Computed values

| compound | symmetry | case | method | remark | surface energy σ [J m⁻²] |
|---|---|---|---|---|---|
| CuZn2InSe4 | I-42m | (101) surface | DFT-r2SCAN | - | 0.49 |
| tetragonal Au2CaSi2 | I4/mmm, #139 | (103) surface plane | DFT-PBEsol | - | 0.95 |
| orthorhombic LaO3Rh | Pnma, #62 | (121) surface plane | r²SCAN+rVV10 | - | 1.78 |
| Li3Pb2Lu3Te8 | R-3m | (01-15) surface | r²SCAN+rVV10 | perhaps lowered by a distortion | 0.42 |
| Zn4Po3Se | I-42m | (110) surface | DFT-r2SCAN | - | 0.26 |
| IrSiSe3 | P-31m | (0001) surface | r²SCAN+rVV10 | - | 0.14 |
| monoclinic CuS2Sm | P21/c, #14 | (001) surface plane, top layer a half-occupied layer of S, then Cu | DFT-r2SCAN | - | 0.71 |
| tetragonal Ca2P3Pt7V | I-4m2, #119 | (101) surface plane | DFT-r2SCAN | - | 1.45 |
| cubic O4Tl2Zn | Fd-3m, #227 | (100) surface plane | DFT-r2SCAN | - | 0.77 |
| hexagonal Lu2Se | P63/mmc, #194 | (20-21) surface plane | r²SCAN+rVV10 | - | 1.15 |
| tetragonal Ag3Mg5 | I4/mcm, #140 | (210) surface plane | DFT-r2SCAN | - | 0.99 |
| hexagonal BeO4Rb2Si | P63mc, #186 | (10-10) surface plane | DFT-r2SCAN | - | 0.31 |
| triclinic BaC4K3N5O3 | P1, #1 | (100) surface plane | DFT-r2SCAN | - | 0.30 |
| orthorhombic Mo2Nb2Zr | Cmcm, #63 | (001) surface plane, 4.7 Å film | PET-MAD-S 1.6 (machine-learned potential) | - | 2.26 |
| CaSnO3 | Cmcm | (130) surface | DFT-r2SCAN | - | 1.07 |
| monoclinic O3W | P21/c, #14 | (10-2) surface plane, top layer W, then O | DFT-r2SCAN | - | 0.83 |
| SnS | Cmcm | (021) surface, ending in Sn over S | r²SCAN+rVV10 | - | 0.25 |
| orthorhombic Ag2O10UW2 | Pnma, #62 | (013) surface plane | DFT-r2SCAN | - | 0.48 |
| tetragonal AgAlTe4Zn2 | I-42m, #121 | (001) surface plane | DFT-r2SCAN | - | 0.36 |
| tetragonal LaLi2O6V2 | P4/mmm, #123 | (201) surface plane | DFT-r2SCAN | - | 1.12 |
| tetragonal B4HfTi | I-4m2, #119 | (100) surface plane, 9.5 Å film | SevenNet-0+D3(BJ) (machine-learned potential) | - | 3.83 |
| monoclinic F8Mg3Na2 | C2/m, #12 | (100) surface plane | DFT-r2SCAN | - | 0.36 |
| C49 TiSi2 | Cmcm | (001) surface, ending in half a plane of TiSi2 over TiSi2 | DFT-r2SCAN | - | 1.75 |
| Cs3SmP2S8 | P21/c | (101) surface, ending in Cs (out of CsS) over half a plane of S, S, S (out of CsS), CsS, 2 P (out of CsP2S), CsS (out of CsP2S), Sm, 2 S, Cs (out of CsS), 2 S, half a plane of S, S, S (out of CsS) and 2 S | r²SCAN+rVV10 | - | 0.24 |
| tetragonal GeNbNi | I4/mmm, #139 | (001) surface plane, 12.9 Å film | r²SCAN-L | doubtful: it includes the strain energy of another functional's geometry | 1.86 |
| orthorhombic Ni5YZn7 | Imm2, #44 | (101) surface plane, no spin | DFT-r2SCAN | - | 1.55 |
| hexagonal FeGe | - | (0001) surface plane | DFT-r2SCAN | - | 1.13 |
| Y2ReAl3 | R-3m | (21-31) surface | r²SCAN+rVV10 | - | 1.69 |
| monoclinic Mn3O8P2 | P21/c, #14 | (10-2) surface plane, top layer O, then MnO | r²SCAN+U | - | 0.77 |
| β-ZrSi | Cmcm | (100) surface, 9.3 Å film | TM | doubtful: it includes the strain energy of another functional's geometry | 2.68 |
| BaSnBi2 | Cmcm | (110) surface, 9.0 Å film | DFT-PBEsol | - | 0.53 |
| orthorhombic CeSe3Yb | Cmcm, #63 | (011) surface plane, top layer Se, then Se, Se and Ce2Yb2 | r²SCAN+rVV10 | - | 0.65 |